Calculated properties

| Crystal | Symmetry | Functional | Work of adhesion to MgO(001) by r2SCAN+rVV10 [J/m²] | Energy of the interface with MgO(001) by r2SCAN+rVV10 [J/m²] |
|---|---|---|---|---|
| zirconium niobium telluride (ZrNbTe₄) | No. 12 | r2SCAN+rVV10 | 0.34 | 1.12 |